Calculated properties

DFT-PBEsol run on TiPtSi (F-43m) finished: wavenumber of the lowest-lying optical phonon at the Brillouin zone centre (negative if imaginary) = 258.3 cm-1, isotropically averaged linear thermal expansion coefficient (TEC) at room temperature = 6.313 ppm/°C, heat-capacity-weighted average of the mode Grüneisen parameters at room temperature = 1.541, C_p(300 K) = 67.14 J/(mol K), S at 298.15 K = 78.27 J/(mol K)
PET-OMAD-S (machine-learned potential) run on Pb2CdSe3 (P-3m1) finished: wavenumber of the lowest-lying optical phonon at the Brillouin zone centre (negative if imaginary) = 47.22 cm-1, isotropically averaged linear thermal expansion coefficient (TEC) at room temperature = 20.52 ppm/°C, CTE perpendicular to c at room temperature = 3.569 ppm/°C, c-axis coefficient of thermal expansion (CTE) at room temperature = 54.41 ppm/°C, heat-capacity-weighted average of the mode Grüneisen parameters at room temperature = 2.139, C_p(300 K) = 153.06 J/(mol K)
PET-OMAD-S (machine-learned potential) run on Sc2Se3 (C2/c) finished: wavenumber of the lowest-lying optical phonon at the Brillouin zone centre (negative if imaginary) = 58.91 cm-1, isotropically averaged linear thermal expansion coefficient (TEC) at room temperature = 12.21 ppm/°C, heat-capacity-weighted average of the mode Grüneisen parameters at room temperature = 1.076, C_p(300 K) = 119.45 J/(mol K), S at 298.15 K = 173.75 J/(mol K)
PET-OMAD-S (machine-learned potential) run on MgHfPt2 (Fm-3m) finished: wavenumber of the lowest-lying optical phonon at the Brillouin zone centre (negative if imaginary) = 69.68 cm-1, isotropically averaged linear thermal expansion coefficient (TEC) at room temperature = 10.86 ppm/°C, heat-capacity-weighted average of the mode Grüneisen parameters at room temperature = 2.204, C_p(300 K) = 97.48 J/(mol K), S at 298.15 K = 171.60 J/(mol K)
DFT-PBEsol run on HfPbO4 (Cmmm) finished: wavenumber of the lowest-lying optical phonon at the Brillouin zone centre (negative if imaginary) = 93.87 cm-1, isotropically averaged linear thermal expansion coefficient (TEC) at room temperature = 3.162 ppm/°C, heat-capacity-weighted average of the mode Grüneisen parameters at room temperature = 0.657, C_p(300 K) = 119.52 J/(mol K), S at 298.15 K = 135.24 J/(mol K)
DFT-PBEsol run on GeSn3O8 (C2/m) finished: wavenumber of the lowest-lying optical phonon at the Brillouin zone centre (negative if imaginary) = 115.0 cm-1, isotropically averaged linear thermal expansion coefficient (TEC) at room temperature = 4.456 ppm/°C, heat-capacity-weighted average of the mode Grüneisen parameters at room temperature = 0.952, C_p(300 K) = 223.3 J/(mol K), S at 298.15 K = 209.2 J/(mol K)
DFT (r2SCAN) run on CuGe2P3 (Imm2) finished: wavenumber of the lowest-lying optical phonon at the Brillouin zone centre (negative if imaginary) = 85.31 cm-1, isotropically averaged linear thermal expansion coefficient (TEC) at room temperature = 6.461 ppm/°C, heat-capacity-weighted average of the mode Grüneisen parameters at room temperature = 0.927, C_p(300 K) = 131.76 J/(mol K), S at 298.15 K = 157.08 J/(mol K) [lab value: CuGe2P3 (E1, F-43m): linear thermal expansion coefficient = 8.21 10⁻⁶/K; CuGe2P3 (phase not stated): heat capacity = 130 J/(mol K) (300 K)]
DFT-PBEsol run on Lu2SSe2 (Immm) finished: wavenumber of the lowest-lying optical phonon at the Brillouin zone centre (negative if imaginary) = 69.80 cm-1, isotropically averaged linear thermal expansion coefficient (TEC) at room temperature = 10.40 ppm/°C, heat-capacity-weighted average of the mode Grüneisen parameters at room temperature = 0.909, C_p(300 K) = 120.10 J/(mol K), S at 298.15 K = 191.85 J/(mol K)